First-principles data

compound, symmetry, method, volume of the unit cell (8 atoms) [Å³], volume per atom [Å³]
EuBaS6, P-4, r²SCAN, 187.0, 23.37